At the r²SCAN level, Ba$_{2}$CaGe$_{4}$Zn$_{3}$ in P-4m2 shows an energy above hull (E$_{hull}$) of 115 meV/atom, a cohesive energy of 3.07 eV atom⁻¹, a density of states at the Fermi level of 0.34 per eV per atom, a band value of the electronic specific heat coefficient of 8.0 mJ/(mol K²) and a calculated density of 5.59 g/cm3.
At the r²SCAN level, CuIn4SnS8 in R3m shows an energy above hull (E$_{hull}$) of 40 meV/atom, a cohesive energy of 3.53 eV atom⁻¹, a density of states at the Fermi level of 0.18 per eV per atom, a band value of the electronic specific heat coefficient of 5.9 mJ/(mol K²), a calculated density of 4.76 g/cm3 and a DFT+SOC formation energy of -0.646 eV atom⁻¹.
According to PBEsol+DMFT at 600 K with a fixed double counting, NiPdSi in P-62m has a magnetic-ion share of the DMFT DOS at the gap edge where that share is smaller (0 if gapless or if a wide band sets the gap) of 0.00 % and an electronic heat capacity coefficient by DMFT of 1.92 mJ/(mol K²).
According to r²SCAN, HfRhGe2 in Pbam has an energy above hull (E$_{hull}$) of 48 meV/atom, a cohesive energy of 5.54 eV atom⁻¹, a density of states at the Fermi level of 0.53 per eV per atom, a band value of the electronic specific heat coefficient of 4.96 mJ/(mol K²), a calculated density of 10.94 g/cm3 and a DFT+SOC formation energy of -0.650 eV atom⁻¹.
At the r²SCAN level, Ba$_{2}$SrZn$_{3}$ in P4/mmm shows an energy above hull (E$_{hull}$) of 42 meV/atom, a cohesive energy of 1.87 eV atom⁻¹, a density of states at the Fermi level of 0.68 per eV per atom, a band value of the electronic specific heat coefficient of 9.60 mJ/(mol K²) and a calculated density of 4.80 g/cm3.
At the r²SCAN+rVV10 level, indium monobismuthide (InBi) in P4/nmm shows an energy above hull (E$_{hull}$) of 12 meV/atom, a cohesive energy of 2.62 eV atom⁻¹, a density of states at the Fermi level of 0.23 per eV per atom, a band value of the electronic specific heat coefficient of 1.10 mJ/(mol K²), a calculated density of 8.82 g/cm3 and a DFT+SOC formation energy of -0.027 eV atom⁻¹.
According to r²SCAN, ScPd6Te in P4/mmm has an energy above hull (E$_{hull}$) of 54 meV/atom, a cohesive energy of 4.39 eV atom⁻¹, a density of states at the Fermi level of 0.50 per eV per atom, a band value of the electronic specific heat coefficient of 9.44 mJ/(mol K²), a calculated density of 10.4 g/cm3 and a DFT+SOC formation energy of -0.521 eV atom⁻¹.
At the PBEsol+DMFT level, C$_{2}$N$_{2}$RuW$_{3}$ in P3m1 shows an electronic specific heat coefficient of 9.736 mJ/(mol K²).
At the r²SCAN level, B$_{4}$FeLu in Pbam shows an energy above hull (E$_{hull}$) of 0.0 meV/atom, a cohesive energy of 6.25 eV atom⁻¹, a density of states at the Fermi level of 0.19 per eV per atom, a band value of the electronic specific heat coefficient of 2.64 mJ/(mol K²) and a calculated density of 8.31 g/cm3.
According to PBEsol+DMFT, Ag$_{3}$CuNi in Cm (at 4 GPa) has an electronic specific heat coefficient of 8.205 mJ/(mol K²).
According to a learned potential, harmonic, on a structure that the potential relaxed and DFT didn't, Na2W2O7 in Ima2 has a MLIP ratio of the top to the bottom of the first phonon gap (1 if gapless) of 1.29, a zero-point vibrational energy (ZPVE) from a machine-learning interatomic potential of 66.8 meV/atom and a vibrational entropy at 298 K by a learned potential of 244 J/(mol K). In experiments on Na2W2O7 (Cmce), the standard entropy is 60.8 cal/(mol K) (298 K).
At the r²SCAN level, InMg$_{2}$Rh$_{2}$ in Immm shows an energy above hull (E$_{hull}$) of 114 meV/atom, a cohesive energy of 3.75 eV atom⁻¹, a density of states at the Fermi level of 0.30 per eV per atom, a band value of the electronic specific heat coefficient of 3.50 mJ/(mol K²) and a calculated density of 6.90 g/cm3.
At the r²SCAN level, PdBi in P63/mmc shows a superconducting energy gap of 0.054 meV, a London length λ$_{L}$ of 34 nm, a coherence length ξ of 2700 nm, a phonon-enhanced Sommerfeld coefficient of 2.7 mJ/(K² mol of formula units), a total density of states at E$_{F}$ (spin up + spin down) of 0.40 per eV per atom and a free-carrier plasma frequency of 7.0 eV. In the lab, PdBi (monoclinic, P21) shows a Sommerfeld coefficient of 4.54 mJ/(mol K²) (single crystal, specific heat).
At the r²SCAN+rVV10 level, MnSe$_{4}$Te in P2/m shows an energy above hull (E$_{hull}$) of 48 meV/atom, a cohesive energy of 3.10 eV atom⁻¹, a density of states at the Fermi level of 0.26 per eV per atom, a band value of the electronic specific heat coefficient of 3.66 mJ/(mol K²), a calculated density of 5.74 g/cm3 and a DFT+SOC formation energy of -0.295 eV atom⁻¹.
According to PBEsol+DMFT, NiO$_{3}$Sc in Pnma has an electronic specific heat coefficient of 13.330 mJ/(mol K²).
At the r²SCAN level, B$_{2}$BaRu$_{2}$ in I4/mmm shows an energy above hull (E$_{hull}$) of 0.0 meV/atom, a cohesive energy of 5.77 eV atom⁻¹, a density of states at the Fermi level of 0.48 per eV per atom, a band value of the electronic specific heat coefficient of 5.65 mJ/(mol K²) and a calculated density of 6.63 g/cm3.
At the PBEsol+DMFT level, AgNi$_{2}$Sn in P6$_{3}$/mmc shows an electronic specific heat coefficient of 7.756 mJ/(mol K²).
According to r²SCAN, rubidium fluorosulfite (RbSO2F) in P2$_{1}$/m has a vibrational entropy S$_{vib}$ at T = 50 K of 29.0 J/(mol K), a vibrational entropy S$_{vib}$ at T = 100 K of 68.5 J/(mol K), a vibrational entropy S$_{vib}$ at T = 200 K of 122.5 J/(mol K), a vibrational entropy S$_{vib}$ at T = 298 K of 160.0 J/(mol K), a vibrational entropy S$_{vib}$ at T = 600 K of 234.5 J/(mol K) and a vibrational entropy S$_{vib}$ at T = 1000 K of 294.0 J/(mol K).
At the r²SCAN level, CuLa$_{2}$Rh$_{3}$ in R-3m shows an energy above hull (E$_{hull}$) of 11 meV/atom, a cohesive energy of 5.31 eV atom⁻¹, a density of states at the Fermi level of 0.53 per eV per atom, a band value of the electronic specific heat coefficient of 7.44 mJ/(mol K²) and a calculated density of 9.80 g/cm3.
At the r²SCAN level, Ir$_{2}$LaZr$_{2}$ in I4/mmm shows an energy above hull (E$_{hull}$) of 0.0 meV/atom, a cohesive energy of 6.77 eV atom⁻¹, a density of states at the Fermi level of 0.68 per eV per atom, a band value of the electronic specific heat coefficient of 8.00 mJ/(mol K²), a calculated density of 10.26 g/cm3 and a DFT+SOC formation energy of -0.856 eV atom⁻¹.
At the r²SCAN+rVV10 level, Bi$_{2}$SrZr in R-3m shows an energy above hull (E$_{hull}$) of 0.0 meV/atom, a cohesive energy of 4.02 eV atom⁻¹, a density of states at the Fermi level of 0.21 per eV per atom, a band value of the electronic specific heat coefficient of 1.96 mJ/(mol K²), a calculated density of 7.82 g/cm3 and a DFT+SOC formation energy of -0.756 eV atom⁻¹.
According to PBEsol+DMFT, HgRhZr$_{2}$ in P4/mmm has an electronic specific heat coefficient of 15.832 mJ/(mol K²).
According to r²SCAN, BRu$_{3}$Zr in Pm-3m has an energy above hull (E$_{hull}$) of 8 meV/atom, a cohesive energy of 6.65 eV atom⁻¹, a density of states at the Fermi level of 0.42 per eV per atom, a band value of the electronic specific heat coefficient of 5.00 mJ/(mol K²) and a calculated density of 9.74 g/cm3.
At the r²SCAN level, Mn$_{12}$P$_{7}$Sr$_{2}$ in P-6 shows an energy above hull (E$_{hull}$) of 70 meV/atom, a cohesive energy of 3.79 eV atom⁻¹, a density of states at the Fermi level of 0.52 per eV per atom, a band value of the electronic specific heat coefficient of 25.8 mJ/(mol K²) and a calculated density of 5.48 g/cm3.